[r2SCAN] Re1 Si4 W7 in P4mm: net magnetic moment per formula unit = 0.00 μB
[WC] LaCo2GeP in I4mm: magnetic moment = 1.40 μB/formula unit
[HSE06+D3] Se1 Si1 in P21/c: net moment = 0.00 μB/formula unit
[r2SCAN] O12 Pb1 W4 in Im-3m: total magnetic moment = 0.00 μB/formula unit
[HSE06] Ba2 Ga1 Nb1 O6 in Fm-3m: magnetic moment per formula unit = 0.00 μB
[optPBE-vdW] Cl1 N1 U1 in P4/nmm (remark: other calculations of this phase find no net moment): magnetic moment = 2.00 μB/formula unit
[PBE] Na2 O3 Pd1 in C2/m: magnetic moment per formula unit = 0.00 μB
[r2SCAN] Al1 Si2 Th1 in P-3m1: net magnetic moment per formula unit = 0.00 μB
[r2SCAN] Hf1 Li3 Pu2 Se6 in C2/m: total spin moment = 11.00 μB per formula unit
[HSE06] C4H14Cl2CoN2O6 in P21/c (remark: another spin order may be lower): magnetic moment = 3.00 μB per formula unit
[r2SCAN] Cu1 S7 Si1 Y3 in P63: net moment per formula unit = 0.00 μB
[r2SCAN-L] Co8 Fe4 Ga1 In3 in Pm-3m (remark: another spin order may be lower): net magnetic moment = 20.23 μB per formula unit
[r2SCAN] Zr19N20 in P21/m: total spin moment = 0.00 μB/formula unit
[PBE] UB4 in P4/mbm: net moment = 0.00 μB per formula unit
[r2SCAN+rVV10] TlSbAs4S2 in Pc: magnetic moment per formula unit = 0.00 μB
[r2SCAN+U] Ca2 O6 W1 Y1 in P21/c: total spin moment per formula unit = 1.0 μB
[r2SCAN+U+rVV10] Cl8 Co2 Na1 Rb3 in P-3m1: total spin moment per formula unit = 0.00 μB
[HSE06] Se4 Sn1 V1 in P-3m1 (remark: another spin order may be lower): net magnetic moment per formula unit = 1.00 μB
[PBEsol] Al1 Ge1 Pr1 in I41md (remark: other calculations of this phase find no net moment): net moment = 2.24 μB/formula unit
[r2SCAN] VCoGa8 in Imma: total spin moment = 0.00 μB/formula unit
[PBE] B1 I3 Li4 O2 in Cm: net moment per formula unit = 0.00 μB
[r2SCAN+rVV10] F6 Pb2 Sn1 in P-1: magnetic moment = 0.00 μB per formula unit
[HSE12s] Au2 Ni2 O6 Te1 in C2/m (remark: not the ground state): total spin moment = 4.00 μB/formula unit
[r2SCAN] Nb1 P1 Si1 in P4/nmm: magnetic moment = 0.00 μB per formula unit